First-principles data

When AuInBi (space group C2/m) is calculated with r²SCAN+rVV10, the Im ε_inter at ħω = 3 eV is 9.6 and the Im ε_inter at ħω = 5 eV is 4.5.
We ran r2SCAN meta-GGA on MgBe₂Ti₄N₆ (space group R3m) and found that its modulus of rigidity (G) is 187 GPa and its modulus of elasticity in tension is 449 GPa.
We ran HSE06 hybrid DFT on Fe migration by the interstitial mechanism in BN (space group P63/mmc) (hexagonal, charge +1, unpaired electrons: 3) and found that its migration barrier in the (0 0 1) plane is 0.46 eV.
When Ni₂PtSn₆ (space group P-31m) is calculated with r2SCAN meta-GGA, the formation enthalpy is -0.12 eV per atom.
We ran r²SCAN+rVV10 on La₃PtBi (space group Cmcm) and found that its total magnetic moment per atom is 0.13 μB per atom.
We ran r2SCAN meta-GGA on manganese thiochromite (space group C2/m) and found that its calculated bandgap energy is 0.98 eV.
When Ta₂MoSe₄Te₂ (space group P3m1) ((0001) in-plane biaxial strain of +1.5%) is calculated with optB88-vdW, the D(E) averaged from about 0.2 eV below to about 0.2 eV above E_F is 0.738 states/eV per atom.
We ran r²SCAN and r²SCAN+rVV10 on nitrogen(III) oxide (space group P2₁2₁2₁) and found that its largest ω_LO among the polar modes is 1979 cm^-1.
When ZnAlAsSe (space group R3m) (evaluated at temperature T = 600 K) is calculated with r2SCAN meta-GGA, the grain-interior phonon thermal conductivity parallel to a at 100 nm grain size is 5.6 W/m-K, the phonon thermal conductivity in the b direction inside one 100 nm grain is 5.6 W/m-K and the lattice thermal conductivity along the c axis within a single 100 nm grain is 3.7 W/m-K.
When LuSeO₃F (space group P-1) is calculated with DFT (PBEsol), the cell volume per atom is 15.5 A^3/atom.
When RbVBP2O8(OH) (space group P21/c) is calculated with r²SCAN+U, the dE_g/dP is 3.5 meV/GPa, the calculated derivative of the band gap with respect to ln V is -0.13 eV, the calculated dE_g^dir/d ln V is -0.13 eV, the logarithmic derivative of the magnetic moment with respect to volume is 0.04 and the B is 37.5 GPa.
When Ag₃TeSe₄ (space group Cmmm) (uniaxial strain ∥ [001]: +0.5%) is calculated with DFT (PBEsol), the strain energy is 0.092 meV/atom and the uniaxial tensile stress (negative in compression) is 0.269 GPa.
We ran r2SCAN meta-GGA on Al₃N₂Sb (space group P3m1) (constrained to the Al₃N₂As lattice) (remark: without LO-TO splitting) and found that its top zone-centre optical mode is 788 cm^-1.
We ran r2SCAN meta-GGA on Er4Rh7Ge6 (space group Im-3m) and found that its V_zz at the Ge nucleus is 3.11 ×10²¹ V/m², its asymmetry parameter of the electric field gradient at Ge is 0.00, its unsigned quadrupole coupling constant (QCC) of Ge is 14.7 MHz and its highest nuclear quadrupole resonance frequency of germanium is 2.46 MHz.
When SrIn₇Sn₄ (space group P-1) is calculated with r2SCAN meta-GGA, the plasma frequency is 4.17 eV, the rms Fermi velocity ⟨v_F²⟩^(1/2) is 7.25 ×10⁵ m/s, the ρλ is 22.4 ×10⁻¹⁶ Ω m², the smallest intraband plasma frequency is 3.50 eV, the Drude plasma energy (maximum over directions) is 5.00 eV and the ρλ product along the best axis is 16.8 ×10⁻¹⁶ Ω m².
We ran HSEsol on Cd₃₂SnSe₂₃S₈ (space group Cm) and found that its calculated bandgap energy is 0.77 eV.
We ran r2SCAN meta-GGA on Ta₄FeP (space group P4/mcc) ((001) in-plane biaxial strain of -1.2%) and found that its calculated bandgap energy is 0.00 eV.
We ran HSE06 hybrid DFT on Li₂Ba₂PuO₆ (space group R-3m) and found that its calculated bandgap energy is 2.65 eV.
We ran r²SCAN+rVV10 on the Ag(001)–Nb₂O₅(100) interface (remark: this method failed a lab check: a work of adhesion's change between two substrates) and found that its W_sep is 0.780 J m⁻², its work of adhesion (lesser of the work of separation and twice the metal surface energy) is 0.775 J m⁻² and its Young contact angle θ_Y is 114 °.
When B2 cobalt monosilicide is calculated with r2SCAN meta-GGA, the cell volume per atom is 10.5 A^3/atom.
We ran r2SCAN meta-GGA on GaOF (space group P4₁2₁2) (evaluated at temperature T = 600 K) and found that its median speed of the phonons responsible for heat conduction along the hardest heat-flow direction is 1.8 km/s and its median τ_ph (heat carriers, lowest-κ direction) is 4.3 ps.
When Ga₄NPSbAs (space group I-4) is calculated with PET-OMat-S (machine-learned potential), the cell volume per atom is 20.5 A^3/atom.
When TiNbWIr (space group F-43m) is calculated with r2SCAN meta-GGA, the optical reflectivity R at 450 nm is 61 %, the optical reflectivity R at 550 nm is 63 %, the optical reflectivity R at 633 nm is 70 % and the optical reflectivity R at 650 nm is 71 %.
When tetragonal Nb₃Si(100)/orthorhombic TiGe₂(111) is calculated with r²SCAN+rVV10, the W_sep is 3.38 J m⁻², the minimum interfacial distance is 2.37 Å and the Φ(Nb₃Si) − Φ(TiGe₂) is -0.632 eV.
We ran r²SCAN+rVV10 shifted to the HSE06 gap on K2TbDySe4 (space group P2/m) and found that its refractive index along c* at a wavelength of 589 nm is 2.32, its n (E ∥ b, λ = 589 nm) is 2.49 and its index of refraction for a-polarized light (589 nm) is 2.49.
When Sc₂Ni₃Pt₃ (space group Pmmm) is calculated with r2SCAN meta-GGA, the formation enthalpy is -0.81 eV per atom.
When CaLaAl₃O₇ (space group Cmm2) (evaluated at temperature T = 300 K) is calculated with r2SCAN meta-GGA, the median heat-carrier MFP is 12 nm, the thermal-conductivity-weighted median phonon group velocity is 3.2 km/s and the median heat-carrier lifetime is 3.1 ps.
When indium on the cadmium site (InCd) in HgCd₂S₃ (space group Cc) (4a position (0.5, 0.08, 0.5), optimal growth conditions for forming this defect) is calculated with r²SCAN+rVV10 with HSE06 band edges, the formation energy (E_F = E_g/2) is -0.37 eV.
When lithium on the gallium site (LiGa) in ordered Sc₃In₀.₅Ga₀.₅ (space group P4/mmm) (sublattice concentration 1/4) is calculated with DFT-LDA, the D(E) averaged from about 0.4 eV below to about 0.4 eV above E_F is 1.435 states/eV per atom.
When CoNi₄GeTe₂ (space group R-3m) (double counting: fixed, kelvin: 600) is calculated with r²SCAN+DMFT at 600 K with a fixed double counting, paramagnetic, the paramagnetic DMFT band gap is 0.0 eV.
When Zr2TiNiPd3As4 (space group Pm) is calculated with r2SCAN meta-GGA, the cell volume per atom is 17.3 A^3/atom.
We ran r2SCAN meta-GGA on Ni₆SiB₂ (space group Immm) and found that its ρλ product along the least favorable axis is 15.8 ×10⁻¹⁶ Ω m².